Simulation summary

A (100)-oriented surface of Tb₂Co₂Al intermetallic (space group Immm, #71) (t_film = 8.1 Å) was studied in DFT-PBEsol, where its electronic density of states near the Fermi level (within about 0.2 eV) equals 3.189 states/eV per atom, its degree of spin polarisation around E_F equals -79.20 % and its largest on-site spin moment equals 5.938 μB.
gold copper iron oxide (AuCuFe₂O₄) (space group P-6m2, #187) (at the lattice parameters of AgCuFe₂O₄) was studied in DFT-PBEsol, where its electronic density of states near the Fermi level (within about 0.2 eV) equals 0.856 states/eV per atom, its degree of spin polarisation around E_F equals -90.61 % and its largest on-site spin moment equals 1.013 μB.